| Formula | Space group | Method | Result |
|---|---|---|---|
| InIrCa2N | P4/mmm, #123 | DFT (PBEsol) | ΔE_f -0.60 eV/atom |
| AlCo5Zr2B2 | P4/mbm, #127 | r2SCAN meta-GGA | B 2p orbital occupancy per atom 2.7; occupied B 2p band centre relative to E_F -4.36 eV |